Formula, Symmetry, Functional, Computed band gap [eV]
Rb₃NaAg₂As₂, "Pm, monoclinic", HSE06, 1.5
BiCuNiO₄, "Imma, orthorhombic", HSE06, 0.2